DFT results

Q: What does PET-OMat-S+D3(BJ) (machine-learned potential) give for Al3PAsSb [No. 8] (+4.5% [010]/[001] shear strain)?
A: The softest optical mode frequency at q = 0 (negative if unstable) is 40.89 cm⁻¹.